Computed values

1. K2SrPaS4 (P2/m): HSE06 hybrid DFT computed energy band gap 2.0 eV
2. Cu2SiS3, (010) film, about 11 Å thick (on the ordered crystal's own axes), with O for the outermost S: DFT (PBEsol) computed energy band gap 0.3 eV